- α-quartz SiO2 [P3221]: DFT (r2SCAN) a-axis length 4.921 Å, lattice parameter c 5.417 Å, crystal density 2.635 g cm⁻³, mean nearest-neighbor separation 1.612 Å, shortest O–neighbor distance in the first coordination shell 1.612 Å, d_max from O to its first coordination shell 1.616 Å; vs experiment: a = 4.91, c = 5.4 Å (α-quartz), density = 2.7 g/cm³ (quartz, specific gravity)
- WBiO4 [Pnc2]: DFT (r2SCAN) (remark: doubtful: two programs disagree under PBEsol) a-axis length 6.200 Å, mean nearest-neighbor separation 1.900 Å
- TiWNiAl5 [P2], +3% uniaxial strain along [010]: DFT (r2SCAN) a-axis length 4.828 Å, unit-cell parameter b 5.460 Å, lattice parameter c 4.948 Å, crystal density 5.961 g cm⁻³, mean nearest-neighbor separation 2.639 Å, shortest Ni–neighbor distance in the first coordination shell 2.638 Å
- URhAl [P-62m], +0.75% uniaxial strain along [0001]: DFT-PBEsol a-axis length 6.687 Å, lattice parameter c 4.165 Å, crystal density 11.36 g cm⁻³, mean nearest-neighbor separation 2.694 Å, shortest Al–neighbor distance in the first coordination shell 2.609 Å, d_max from Al to its first coordination shell 3.238 Å; vs experiment: unstrained URhAl (ZrNiAl type, P-62m): a = 6.965, c = 4.019 Å
- NiCr2SnO6 [R3], +0.75% biaxial strain in the (11-20) plane: DFT (r2SCAN) a-axis length 5.134 Å, lattice parameter c 13.86 Å, crystal density 5.985 g cm⁻³, mean nearest-neighbor separation 1.990 Å, shortest Sn–neighbor distance in the first coordination shell 2.028 Å, d_max from Sn to its first coordination shell 2.143 Å
- La2Rh2In3 [C2/m]: DFT (r2SCAN) a-axis length 10.30 Å, unit-cell parameter b 4.506 Å, lattice parameter c 7.673 Å, crystal density 8.377 g cm⁻³, mean nearest-neighbor separation 2.802 Å, cell angle beta (conventional cell) 112.9 degrees
- CuCdGaS3 [Cm]: hybrid DFT (HSE06) a-axis length 12.92 Å, unit-cell parameter b 3.866 Å, lattice parameter c 5.577 Å, crystal density 4.511 g cm⁻³, mean nearest-neighbor separation 2.324 Å, cell angle beta (conventional cell) 115.4 degrees
- CsZnInCl6 [P312]: DFT-PBEsol a-axis length 6.439 Å, lattice parameter c 7.737 Å, crystal density 3.143 g cm⁻³, mean nearest-neighbor separation 2.567 Å
- Ag5F4Br [I4/m]: DFT (r2SCAN) a-axis length 7.940 Å, lattice parameter c 5.192 Å, crystal density 7.054 g cm⁻³, mean nearest-neighbor separation 2.382 Å
- PbTaNbV2O11 [R3m], +2% biaxial strain in the (0001) plane: DFT (r2SCAN) a-axis length 5.678 Å, lattice parameter c 26.78 Å, crystal density 5.058 g cm⁻³, mean nearest-neighbor separation 1.813 Å, shortest Ta–neighbor distance in the first coordination shell 1.947 Å, d_max from Ta to its first coordination shell 2.018 Å
- delafossite LaCuO2 [R-3m], niobium substituting for copper, 1 in 8: DFT (r2SCAN) a-axis length 3.860 Å, lattice parameter c 17.03 Å, average distance from the impurity site to the 2 nearest atoms 1.905 Å, change in average atomic volume 1.248 %
- rock-salt lanthanum monotelluride [Fm-3m]: RPBE a-axis length 6.547 Å; vs experiment: a = 6.43 Å (NaCl structure, X-ray powder diffraction)